Experimental results

Experiments find that Cu (Fm-3m, fcc, approximate value, C/T extrapolated to 0 K) has a Sommerfeld coefficient of 0.7 mJ/(mol K²).
Experiment gives Fe (Im-3m, α (bcc)) a Sommerfeld coefficient of 5 mJ/(mol K²).
Experiment gives CeAl3 (heavy fermion, low-temperature C/T extrapolated to 0 K) a Sommerfeld coefficient of 1200 mJ/(mol K²).
Experiments find that Pd has a Sommerfeld coefficient of 9.29 mJ/(mol K²).
Experiments find that Eu0.96Fe4Sb12 (filled skutterudite) has a Sommerfeld coefficient of 85 mJ/(mol K²).
Experiments find that V2AsC (MAX phase) has a Sommerfeld coefficient of 11.68 mJ/(mol K²).
Experiments find that BaFe2As2 has a Sommerfeld coefficient of 5.1 mJ/(mol K²).
Experiment gives MnSi (from C/T extrapolated to 0 K) a Sommerfeld coefficient of 36 mJ/(mol K²).
Experiment gives Y (α) a Sommerfeld coefficient of 7.878 mJ/(mol K²).
Experiments find that Ti0.8Nb0.2 has a Sommerfeld coefficient of 9.21 mJ/(mol K²).
Experiments find that Na has a Sommerfeld coefficient of 1.5 mJ/(mol K²).
Experiments find that LaNi2 has a Sommerfeld coefficient of 12.519 mJ/(mol K²).